r2SCAN meta-GGA predicts that GaPd$_{7}$P$_{2}$Te$_{2}$ (I4/mmm) has a width of the hyperbolic region of 0.37 eV and an interband ε$_{2}$ averaged over 800–2500 nm of 37.
r²SCAN+rVV10 gives Y$_{5}$PSe$_{5}$ (C2/m) a width of the hyperbolic region of 0.00 eV and an interband ε$_{2}$ averaged over 800–2500 nm of 3.8.
r2SCAN meta-GGA gives Ga$_{2}$AuCuY (P4/nmm) a width of the hyperbolic region of 0.00 eV and an interband ε$_{2}$ averaged over 800–2500 nm of 28.
r2SCAN meta-GGA gives In$_{2}$Ag$_{3}$Hf$_{2}$ (C2/m) a width of the hyperbolic region of 0.00 eV and an interband ε$_{2}$ averaged over 800–2500 nm of 38.
r2SCAN meta-GGA predicts that Ag$_{4}$MgY$_{5}$ (P4/mmm) has a width of the hyperbolic region of 0.00 eV and an interband ε$_{2}$ averaged over 800–2500 nm of 31.
r2SCAN meta-GGA predicts that Ga$_{4}$Pt$_{4}$Rh$_{5}$ (I4/m) has a width of the hyperbolic region of 0.00 eV and an interband ε$_{2}$ averaged over 800–2500 nm of 57.
r2SCAN meta-GGA gives In$_{3}$Au$_{8}$Ca (R3m) a width of the hyperbolic region of 0.00 eV and an interband ε$_{2}$ averaged over 800–2500 nm of 42.
r2SCAN meta-GGA predicts that Zn$_{4}$LaSr (P6/mmm) has a width of the hyperbolic region of 0.00 eV and an interband ε$_{2}$ averaged over 800–2500 nm of 31.
r2SCAN meta-GGA predicts that InCu$_{2}$Sr (R$\bar{3}$m) has a width of the hyperbolic region of 0.30 eV and an interband ε$_{2}$ averaged over 800–2500 nm of 16.
r2SCAN meta-GGA predicts that Y2CuSe (Cmcm) has a width of the hyperbolic region of 0.00 eV and an interband ε$_{2}$ averaged over 800–2500 nm of 31.
r2SCAN meta-GGA gives RhCaP (I4$_{1}$md) a width of the hyperbolic region of 0.00 eV and an interband ε$_{2}$ averaged over 800–2500 nm of 28.
r2SCAN meta-GGA gives ZnPtMg (P$\bar{6}$2m) a width of the hyperbolic region of 0.00 eV and an interband ε$_{2}$ averaged over 800–2500 nm of 40.
r2SCAN meta-GGA gives Ga$_{3}$PdCa (Cmcm) a width of the hyperbolic region of 0.00 eV and an interband ε$_{2}$ averaged over 800–2500 nm of 40.
r2SCAN meta-GGA predicts that NiHf$_{3}$C (Cmcm) has a width of the hyperbolic region of 0.00 eV and an interband ε$_{2}$ averaged over 800–2500 nm of 37.
r2SCAN meta-GGA gives SnAg$_{4}$Mg$_{5}$ (P4/mmm) a width of the hyperbolic region of 0.00 eV and an interband ε$_{2}$ averaged over 800–2500 nm of 46.
r2SCAN meta-GGA gives InAu$_{5}$La (I$\bar{4}$m2) a width of the hyperbolic region of 0.00 eV and an interband ε$_{2}$ averaged over 800–2500 nm of 39.